Calculated properties

Compound & Symmetry & Functional & Remark & Magnetic moment [μB per formula unit] \\
\hline
tetragonal Fe$_3$Co$_3$Zn$_2$C$_2$ & P4mm, #99 & GGA-PBE & another spin order may be lower & 5.22 \\
K2MnPdCl6 & P21/m & r2SCAN+U & - & 0.00 \\
trigonal Lu$_2$AgCuS$_4$ & P3m1, #156 & r²SCAN & - & 0.00 \\
PbSc2O2 & I4/mmm & r²SCAN & - & 0.00 \\
Li2CoH7 & Fmm2 & r²SCAN & - & 0.00 \\
Ti6Ni7Al16 & Fm-3m & GGA-PBE & - & 0.00 \\
orthorhombic VCoAs & Pnma, #62 & HISS & other calculations of this phase find no net moment & 2.96 \\
trigonal ZnMnTeO$_6$ & P$\bar{3}$1c, #163 & r2SCAN+U & - & 0.00 \\
paramontroseite vanadium(IV) oxide & - & r2SCAN+rVV10 & - & 1.00 \\
hexagonal SrAs & P6$_3$/mmc, #194 & r²SCAN & - & 0.00 \\
monoclinic NiGeO$_3$ & C2/c, #15 & r2SCAN+U & - & 0.00 \\
tetragonal LaTeS & P4/nmm, #129 & r²SCAN & - & 0.00 \\
cubic MnFe$_{15}$ & Pm$\bar{3}$m, #221 & GGA-PBEsol & - & 32.47 \\
rhombohedral GaVO$_3$ & R3c, #161 & r2SCAN+U & - & 2.0 \\
monoclinic NaInF$_4$ & P2$_1$/c, #14 & HSE & - & 0.00 \\
Ti4CrN5 & I4/m & HSE & other calculations of this phase find no net moment & 2.73 \\
tetragonal ScVCu$_4$Ga$_2$ & P4/mmm, #123 & GGA-PBEsol & not the ground state & 2.28 \\
Re3Pt & P63/mmc & r²SCAN & - & 0.00 \\
triclinic Rb$_3$AgMg$_4$(PO$_4$)$_4$·4H$_2$O & P1, #1 & r²SCAN & - & 0.00 \\
D03 triiron aluminide & - & PBEsol+SOC & - & 5.78 \\
orthorhombic Ca$_2$Rh$_3$Ga$_5$ & Ibam, #72 & r²SCAN & - & 0.00 \\
monoclinic VFe$_5$Sn$_2$Ge$_2$ & Cm, #8 & GGA-PBE & another spin order may be lower & 8.74 \\
trigonal K$_4$Hf$_5$O$_{12}$ & P$\bar{3}$m1, #164 & r2SCAN+rVV10 & - & 0.00 \\
orthorhombic CaNiCrO(PO$_4$)$_2$ & Pnma, #62 & r2SCAN+U & - & 0.00 \\
lacunar spinel GaNb$_4$S$_8$ & - & r2SCAN0 & - & 5.00 \\
rhombohedral La$_3$SnO$_6$ & R$\bar{3}$, #148 & r²SCAN & - & 0.00 \\
rock-salt neptunium monosulfide & - & PBEsol+D4 & another spin order may be lower & 3.74 \\
monoclinic Ca$_2$MgCoRh & C2/c, #15 & GGA-PBEsol & another spin order may be lower & 1.10 \\
Fe3P & I-4 & vdW-DF3-opt2 & - & 5.41 \\
tetragonal CaMnC & P4$_2$/nnm, #134 & r²SCAN & - & 0.00 \\
CuGa2Te4 & I-42m & r2SCAN+rVV10 & - & 0.00 \\
orthorhombic Ac$_4$C$_2$Br$_5$ & Immm, #71 & r2SCAN+rVV10 & - & 0.00 \\